First-principles data

ScSi (scandium monosilicide) (space group Pnma) was studied in DFT-r2SCAN, where its enthalpy of formation equals -0.9 eV per atom.